Calculated properties

At the r²SCAN level, In/InAlAs2(001) shows an interfacial energy σ of 0.366 J m⁻².

At the r²SCAN level, Mo3Si/GaP(110) shows an interfacial energy σ of 1.19 J m⁻².

According to r²SCAN, Y/BAs(110) has an interfacial energy σ of -2.73 J m⁻².

According to r²SCAN, HfNi2Ga/InAlAs2(001) has an interfacial energy σ of 0.71 J m⁻².

According to r²SCAN, Ni3Ge/AlGaAs2(001) has an interfacial energy σ of 1.05 J m⁻².

At the r²SCAN level, Zr3Ir/AlN(0001) shows an interfacial energy σ of 1.13 J m⁻².

At the r²SCAN level, WGe2/CdZnTe2(001) shows an interfacial energy σ of 1.48 J m⁻².

According to r²SCAN, MoP/β-Ga2O3(010) has an interfacial energy σ of 1.63 J m⁻².

At the r²SCAN level, VGe2/InGaP2(001) shows an interfacial energy σ of 0.97 J m⁻².

According to r²SCAN, CoSi/Si(001) has an interfacial energy σ of 1.53 J m⁻².

According to r²SCAN, YTe/ZnSe(110) has an interfacial energy σ of -0.82 J m⁻².

According to r²SCAN, SrSi/Si(001), with Ca segregated at the interface has an interfacial energy σ of 0.25 J m⁻².